Zr₃Cu₂Al₄ [C2/m, No. 12]
functional: DFT (r2SCAN)
bare plasma frequency ωpl: 3.41 eV
root mean square (RMS) electron velocity on the Fermi surface: 4.07 ×10⁵ m/s
product of resistivity and mean free path: 18.2 ×10⁻¹⁶ Ω m²
minimum plasma frequency: 2.63 eV
highest plasma frequency ωp in any direction: 4.47 eV
ρλ product along the best axis: 12.3 ×10⁻¹⁶ Ω m²

V₃B₂ [P4/mbm, No. 127], neutral missing B atom, B-rich limit
functional: DFT (r2SCAN)
ΔEf without atomic relaxation: 3.71 eV
change in total magnetic moment: 0.0 μB

Ba2NiWO6 [Fm-3m]
functional: DFT-LDA
remark: in its own antiferromagnetic order
net spin moment: 0.00 μB/atom

ScNi on O-terminated diamond(110)
functional: DFT (r2SCAN)
interface energy: -2.65 J m⁻²

Ba₃InO [Pm3̄m, No. 221], biaxially strained by +2% in the (001) plane
functional: SevenNet-l3i5 (machine-learned potential)
strain energy: 3.848 meV/atom
half-trace of the in-plane stress tensor (compression negative): 0.862 GPa

amorphous C₄₂Si₅₈ (2.481 g/cm3)
functional: r2SCAN+rVV10
remark: a learned potential made the glass
harmonic heat capacity at 500 K: 0.979 J/g·K
harmonic heat capacity at 600 K: 1.03 J/g·K

Cu₂Pt [Cmcm, No. 63]
functional: AM05
DOS within ~0.2 eV of EF: 0.308 states/eV per atom

Pb₃O(BO₃)F [Pbcm, No. 57]
functional: r2SCAN+rVV10
volume: 16.2 A^3/atom

NbAl3 on GaN(000-1)
functional: DFT (r2SCAN)
interface energy: -0.48 J m⁻²

Sc₅Se₂ [C2/c, No. 15]
functional: DFT (r2SCAN)
unscreened Drude plasma energy: 1.59 eV
minimum Drude plasma frequency over polarization directions: 1.36 eV
energy of the lowest plasmon mode: 16.16 eV
plasmonic FOM (−Re ε/Im ε) at 633 nm: 0.04
absorptance averaged over the solar spectrum in the opaque limit: 50 %
daylight transmittance of a 10 nm film: 39 %

RbAuPo [P6₃/mmc, No. 194]
functional: r2SCAN+rVV10
net spin moment: 0.00 μB/atom

BaNp₂F₈ [C2/m, No. 12]
functional: r2SCAN+U
number of 2p electrons per fluorine atom in filled states: 5.5
occupied F 2p band center relative to the valence band maximum: -5.74 eV